Computed values

MS-B86bl gives WO2 in Fm-3m (+0.5% biaxial strain in the (001) plane) a density of states within about 0.2 eV of the Fermi level of 1.499 states/eV per atom, a mean Fermi velocity of 1.954 10⁵ m/s, an energy relative to the unstrained cell of 0.153 meV/atom and a mean in-plane stress, positive in tension of 0.710 GPa. r²SCAN predicts that amorphous Si43La37Ta20 oxynitride with 39% N (remark: a learned potential made the glass) has a formation energy of -2.466 eV/atom. r²SCAN predicts that Sn$_3$Ca$_3$Sr$_4$N$_2$ in Cmmm has a states at the Fermi level per eV per atom of its element (Sr 4d) of 0.057, a states at the Fermi level per eV per atom of its element (Ca 3d) of 0.021, a states at the Fermi level per eV per atom of its element (Sn 5s) of 0.016, a states at the Fermi level per eV per atom of its element (Sn 5p) of 0.13 and a states at the Fermi level per eV per atom of its element (N 2p) of 0.024. r2SCAN+rVV10 gives MnGeS$_3$ in P2$_1$/c a rms displacement along one axis at 298 K (Mn) of 0.132 Å, a rms displacement along one axis at 298 K (Ge) of 0.117 Å and a rms displacement along one axis at 298 K (S) of 0.135 Å. r2SCAN-L gives Pb substituting for Sn in TaNbSn4 in I4/mcm (1 in 16) a density of states within about 0.4 eV of the Fermi level of 0.569 states/eV per atom. r²SCAN predicts that InTl$_3$Li$_6$ in P2$_1$/m has a states at the Fermi level per eV per atom of its element (Tl 6s) of 0.074, a states at the Fermi level per eV per atom of its element (Tl 6p) of 0.59, a states at the Fermi level per eV per atom of its element (In 5s) of 0.075 and a states at the Fermi level per eV per atom of its element (In 5p) of 0.54. r²SCAN gives LaNi2As2 in P4/nmm a resistivity at 300 K (a) of 42 μΩ cm and a resistivity at 300 K (c) of 65 μΩ cm. r2SCAN+D3(BJ) predicts that the (1 1 0) facet of Nb$_3$Ti$_4$ in I4/mmm (11.5 Å film) has a surface energy of 2.46 J/m². r2SCAN with hybrid band edges gives amorphous Zr$_{0.6}$Tm$_{0.4}$O$_{1.8}$/4H-SiC (remark: a learned potential made the glass; 4f levels left out) a hole barrier of 2.397 eV. r2SCAN+U and HSE06 predicts that inverse weberite MnVF$_5$·2H$_2$O has a highest polar longitudinal frequency of 3680 cm-1. HSEsol predicts that a (001) thin film of PtBa$_4$P (about 10 Å thick (on the ordered crystal's own axes), with Au for the outermost Pt) has a density of states within about 0.2 eV of the Fermi level of 0.800 states/eV per atom. r2SCAN + spin-orbit coupling predicts that electrons in Ge3Te2Se in P-3m1 (remark: The undoped crystal's own electrons and holes change the coefficient by 10 μV/K or more up to 10¹⁸ per cm³ at 300 K, up to 10¹⁹ at 600 K and up to 10²⁰ at 900 K, and the second set's often at heavier doping and lower temperature too. Those values, of which some even have their sign reversed, hang on the gap, and on giving electrons and holes the same relaxation time. r2SCAN usually makes a gap too narrow. HSE06 gives these bands a gap of 0.29 eV) has a Seebeck coefficient at 300 K (doping 1e+18 per cm³) of -135 μV/K, a Seebeck coefficient at 300 K (doping 1e+19 per cm³) of -224 μV/K, a Seebeck coefficient at 300 K (doping 1e+20 per cm³) of -134 μV/K and a Seebeck coefficient at 300 K (doping 1e+21 per cm³) of -73 μV/K.